r²SCAN run on copper chromium diselenide (CuCrSe2) in R3m, #160 finished: unit cell volume (hexagonal axes, Z = 3) = 229.1 Å³
LAK run on aluminium arsenate (AlAsO4) in Cmmm, #65 finished: cell volume = 108.7 Å³, number of formula units Z = 2
GGA-PBEsol run on As4GeSiZn2 in I-42m, #121 finished: unit cell volume = 350.5 Å³, number of formula units Z = 2
OFR2 run on Ta2N3 (tantalum nitride) in P2_1/m, #11 finished: unit-cell volume (Z = 4) = 199.0 Å³, volume per atom = 9.950 Å³
GGA-PBEsol run on vacancy-ordered double perovskite Rb2TeCl6 in Fm-3m finished: unit-cell volume = 1061 Å³, number of formula units Z = 4
HSE03 run on Sc6As2Se3S in C2 finished: volume of the conventional unit cell (24 atoms) = 476.0 Å³
r²SCAN run on Rb2LiLuSb2 (rubidium lithium lutetium antimonide) in P-4m2, #115 finished: conventional cell volume (6 atoms) = 212.3 Å³, volume per atom = 35.39 Å³
GGA-PBEsol run on K2NiF4-type calcium orthogermanate (remark: doubtful: it relaxed to a cell whose proportions differ from the given one's by over 8%) finished: volume of the conventional unit cell = 162.8 Å³, number of atoms in the cell = 14
GGA-PBE run on AsGa3P2 in P3m1, #156 finished: unit cell volume = 130.6 Å³, number of formula units Z = 1
PET-OMat-S (machine-learned potential) run on In2Al3PAs4 in Imm2 finished: conventional cell volume (20 atoms) = 503.3 Å³
PET-MAD-S 1.6 (machine-learned potential) run on Ca3MgF8 (calcium magnesium fluoride) in Cmmm, #65 finished: unit-cell volume = 301.9 Å³, number of formula units Z = 2
SevenNet-0 (machine-learned potential) run on PdPt5NiSn in Pmmm finished: unit cell volume = 125.3 Å³, number of formula units Z = 1